Simulation summary

Within DFT (PBEsol), Pd2NiZr (space group P4/mmm) is found to have a net moment of 0.00 μB/formula unit.
Within r2SCAN meta-GGA, Ni3VTi3 (space group P-6m2) is found to have a net moment of 0.00 μB/formula unit.
CuZrGeAs (space group P4/nmm) was studied in r2SCAN meta-GGA, where its net moment equals 0.00 μB/formula unit.
Within DFT (PBEsol), Ti2Ga (space group P63/mmc) is found to have a net moment of 0.00 μB/formula unit.
Within DFT (PBE), Mn3Co4LaO12 (space group Im-3) is found to have a net moment of 0.00 μB/formula unit.
Sn3La2Ca2 (space group I2_13) was studied in r2SCAN meta-GGA, where its net moment equals 0.00 μB/formula unit.
Within r2SCAN meta-GGA, MoZrGe (space group P4/nmm) is found to have a net moment of 0.00 μB/formula unit.
Within r2SCAN+rVV10, La4Pd2ThTe8 (space group Pm) is found to have a net moment of 0.00 μB/formula unit.
Within r2SCAN meta-GGA, Ni2YSi2 (space group I4/mmm) is found to have a net moment of 0.00 μB/formula unit.
EuCaSrO3 (space group C2/c) was studied in r2SCAN meta-GGA, where its net moment equals 7.00 μB/formula unit.
Within r2SCAN meta-GGA, Mo3AlO6 (space group C2/m) is found to have a net moment of 0.00 μB/formula unit.
CaRbSb (space group P4/nmm) was studied in r2SCAN+rVV10, where its net moment equals 0.00 μB/formula unit.
Ni4Ir (space group Immm) was studied in vdW-DF-C09 (remark: another spin order may be lower), where its net moment equals 2.17 μB/formula unit.
Within r2SCAN meta-GGA, Rh16W7TeO48 (space group Fmmm) is found to have a net moment of 0.00 μB/formula unit.
Within r2SCAN meta-GGA, CaTl4O3 (space group R-3m) is found to have a net moment of 0.00 μB/formula unit.
Within r2SCAN meta-GGA, TaY3O7 (space group C222_1) is found to have a net moment of 0.00 μB/formula unit.
Within DFT-LDA, double perovskite ReNiSr2O6 is found to have a net moment of 1.73 μB/formula unit.
Cu3Cr (space group Pm-3m) was studied in r2SCAN meta-GGA (remark: not the ground state), where its net moment equals 4.37 μB/formula unit.
Mo5Cu4O17 (space group P-1) was studied in HSEsol, where its net moment equals 0.00 μB/formula unit.
Mn2NaO3 (space group R-3m) was studied in PBE+U (remark: another spin order may be lower), where its net moment equals 8.00 μB/formula unit.
PuIn2MnO8 (space group Cmmm) was studied in r2SCAN meta-GGA, where its net moment equals 5.00 μB/formula unit.
FeAlSr2O6 (space group Fm-3m) was studied in DFT-LDA (remark: not the ground state), where its net moment equals 3.0 μB/formula unit.
Mn2CrTe3 (space group C2/m) was studied in HSE06 hybrid DFT (remark: another spin order may be lower), where its net moment equals 1.00 μB/formula unit.
La3SiBr3 (space group I4_132) was studied in r2SCAN+rVV10, where its net moment equals 0.00 μB/formula unit.